We ran DFT-r2SCAN on tetragonal RuPdAl2 in P4/mmm and found that its interband imaginary permittivity ε″ at 3 eV is 11 and its interband imaginary permittivity ε″ at 5 eV is 6.2.

We ran DFT-r2SCAN on Ag5Au4Zn2 in P2/m and found that its interband imaginary permittivity ε″ at 0.5 eV is 119, its interband imaginary permittivity ε″ at 0.75 eV is 58, its interband imaginary permittivity ε″ at 1 eV is 35, its interband imaginary permittivity ε″ at 1.25 eV is 21, its interband imaginary permittivity ε″ at 1.5 eV is 14 and its interband imaginary permittivity ε″ at 2 eV is 8.3.

We ran DFT-r2SCAN on rhombohedral Hf2BBi in R-3m and found that its interband imaginary permittivity ε″ at 3 eV is 14 and its interband imaginary permittivity ε″ at 5 eV is 11.

We ran DFT-r2SCAN on orthorhombic ScPtSi2 in Cmcm and found that its interband imaginary permittivity ε″ at 3 eV is 15 and its interband imaginary permittivity ε″ at 5 eV is 7.6.

When Hf2InP in R-3m is calculated with DFT-r2SCAN, the interband imaginary permittivity ε″ at 0.5 eV is 36, the interband imaginary permittivity ε″ at 0.75 eV is 40, the interband imaginary permittivity ε″ at 1 eV is 34, the interband imaginary permittivity ε″ at 1.25 eV is 30, the interband imaginary permittivity ε″ at 1.5 eV is 32 and the interband imaginary permittivity ε″ at 2 eV is 20.

When orthorhombic TaNiRuPd in Pmmm is calculated with DFT-r2SCAN, the interband imaginary permittivity ε″ at 3 eV is 26 and the interband imaginary permittivity ε″ at 5 eV is 8.1.

When orthorhombic Ag5AuIn2 in Pbam is calculated with DFT-r2SCAN, the interband imaginary permittivity ε″ at 0.5 eV is 66, the interband imaginary permittivity ε″ at 0.75 eV is 27, the interband imaginary permittivity ε″ at 1 eV is 21, the interband imaginary permittivity ε″ at 1.25 eV is 18, the interband imaginary permittivity ε″ at 1.5 eV is 18 and the interband imaginary permittivity ε″ at 2 eV is 8.2.

We ran DFT-r2SCAN on CeRu3B2 in P6/mmm and found that its interband imaginary permittivity ε″ at 0.5 eV is 50, its interband imaginary permittivity ε″ at 0.75 eV is 47, its interband imaginary permittivity ε″ at 1 eV is 42, its interband imaginary permittivity ε″ at 1.25 eV is 44, its interband imaginary permittivity ε″ at 1.5 eV is 26 and its interband imaginary permittivity ε″ at 2 eV is 26.

We ran DFT-r2SCAN on orthorhombic Ba2GaSi in Amm2 and found that its interband imaginary permittivity ε″ at 3 eV is 13 and its interband imaginary permittivity ε″ at 5 eV is 5.8.

When orthorhombic Ni3B in Cmcm is calculated with DFT-r2SCAN, the interband imaginary permittivity ε″ at 3 eV is 10 and the interband imaginary permittivity ε″ at 5 eV is 6.4.

We ran DFT-r2SCAN on tetragonal Pd5CuAu4 in P4/mmm and found that its interband imaginary permittivity ε″ at 0.5 eV is 34, its interband imaginary permittivity ε″ at 0.75 eV is 31, its interband imaginary permittivity ε″ at 1 eV is 27, its interband imaginary permittivity ε″ at 1.25 eV is 24, its interband imaginary permittivity ε″ at 1.5 eV is 21 and its interband imaginary permittivity ε″ at 2 eV is 16.

When La6CP2Se3 in C2/m is calculated with r2SCAN+rVV10, the interband imaginary permittivity ε″ at 0.5 eV is 5.1, the interband imaginary permittivity ε″ at 0.75 eV is 3.0, the interband imaginary permittivity ε″ at 1 eV is 1.8, the interband imaginary permittivity ε″ at 1.25 eV is 2.0, the interband imaginary permittivity ε″ at 1.5 eV is 2.8 and the interband imaginary permittivity ε″ at 2 eV is 2.2.

When cubic La5Ir3Ga2 in I2_13 is calculated with DFT-r2SCAN, the interband imaginary permittivity ε″ at 0.5 eV is 76, the interband imaginary permittivity ε″ at 0.75 eV is 36, the interband imaginary permittivity ε″ at 1 eV is 23, the interband imaginary permittivity ε″ at 1.25 eV is 19, the interband imaginary permittivity ε″ at 1.5 eV is 20 and the interband imaginary permittivity ε″ at 2 eV is 17.

We ran DFT-r2SCAN on Tl2Ra3O6 in I4/mmm and found that its interband imaginary permittivity ε″ at 0.5 eV is 0.22, its interband imaginary permittivity ε″ at 0.75 eV is 0.30, its interband imaginary permittivity ε″ at 1 eV is 1.8, its interband imaginary permittivity ε″ at 1.25 eV is 2.3, its interband imaginary permittivity ε″ at 1.5 eV is 2.3 and its interband imaginary permittivity ε″ at 2 eV is 2.4.

We ran DFT-r2SCAN on Cu2PdGe in Fmmm and found that its interband imaginary permittivity ε″ at 0.5 eV is 41, its interband imaginary permittivity ε″ at 0.75 eV is 40, its interband imaginary permittivity ε″ at 1 eV is 38, its interband imaginary permittivity ε″ at 1.25 eV is 31, its interband imaginary permittivity ε″ at 1.5 eV is 18 and its interband imaginary permittivity ε″ at 2 eV is 13.

We ran DFT-r2SCAN on cubic VCrMn2 in Fm-3m and found that its interband imaginary permittivity ε″ at 0.5 eV is 10, its interband imaginary permittivity ε″ at 0.75 eV is 5.7, its interband imaginary permittivity ε″ at 1 eV is 4.9, its interband imaginary permittivity ε″ at 1.25 eV is 7.4, its interband imaginary permittivity ε″ at 1.5 eV is 15 and its interband imaginary permittivity ε″ at 2 eV is 22.

We ran DFT-r2SCAN on monoclinic Pd5Si in C2/m and found that its interband imaginary permittivity ε″ at 0.5 eV is 81, its interband imaginary permittivity ε″ at 0.75 eV is 63, its interband imaginary permittivity ε″ at 1 eV is 48, its interband imaginary permittivity ε″ at 1.25 eV is 36, its interband imaginary permittivity ε″ at 1.5 eV is 30 and its interband imaginary permittivity ε″ at 2 eV is 19.

We ran DFT-r2SCAN on tetragonal Ru2Pt in I4/mmm and found that its interband imaginary permittivity ε″ at 0.5 eV is 105, its interband imaginary permittivity ε″ at 0.75 eV is 97, its interband imaginary permittivity ε″ at 1 eV is 112, its interband imaginary permittivity ε″ at 1.25 eV is 79, its interband imaginary permittivity ε″ at 1.5 eV is 66 and its interband imaginary permittivity ε″ at 2 eV is 44.

When orthorhombic Mg8IrZn2 in Imm2 is calculated with DFT-r2SCAN, the interband imaginary permittivity ε″ at 3 eV is 9.4 and the interband imaginary permittivity ε″ at 5 eV is 2.7.

We ran DFT-r2SCAN on monoclinic Ni6PtB3 in P2_1/m and found that its interband imaginary permittivity ε″ at 3 eV is 12 and its interband imaginary permittivity ε″ at 5 eV is 9.5.

When orthorhombic Ti3CrRh2 in Cmmm is calculated with DFT-r2SCAN, the interband imaginary permittivity ε″ at 0.5 eV is 59, the interband imaginary permittivity ε″ at 0.75 eV is 42, the interband imaginary permittivity ε″ at 1 eV is 39, the interband imaginary permittivity ε″ at 1.25 eV is 40, the interband imaginary permittivity ε″ at 1.5 eV is 41 and the interband imaginary permittivity ε″ at 2 eV is 37.

We ran DFT-r2SCAN on tetragonal MgHf2Zr in P4mm and found that its interband imaginary permittivity ε″ at 3 eV is 14 and its interband imaginary permittivity ε″ at 5 eV is 6.1.

We ran DFT-r2SCAN on YPd3Au2 in Cmmm and found that its interband imaginary permittivity ε″ at 0.5 eV is 27, its interband imaginary permittivity ε″ at 0.75 eV is 18, its interband imaginary permittivity ε″ at 1 eV is 23, its interband imaginary permittivity ε″ at 1.25 eV is 20, its interband imaginary permittivity ε″ at 1.5 eV is 20 and its interband imaginary permittivity ε″ at 2 eV is 17.

When hexagonal Y2CuSi3 in P6/mmm is calculated with DFT-r2SCAN, the interband imaginary permittivity ε″ at 0.5 eV is 27, the interband imaginary permittivity ε″ at 0.75 eV is 14, the interband imaginary permittivity ε″ at 1 eV is 14, the interband imaginary permittivity ε″ at 1.25 eV is 19, the interband imaginary permittivity ε″ at 1.5 eV is 23 and the interband imaginary permittivity ε″ at 2 eV is 25.